We ran r²SCAN+U on F5FeMn [C2, no. 5] and found that its unit cell volume is 346.9 Å³ and its number of formula units Z is 4.
We ran rVV10 on At2La2SSe [Cm, no. 8] and found that its unit cell volume (12 atoms) is 456.2 Å³.
We ran MACE-MPA-0 (machine-learned potential) on HfTe4Ti [P-4m2, no. 115] and found that its unit cell volume is 174.2 Å³, its number of formula units Z is 1 and its volume per atom is 29.03 Å³.
When GeNi2Si [Pmm2, no. 25] is calculated with PBEsol, the unit cell volume is 48.28 Å³ and the number of atoms in the cell is 4.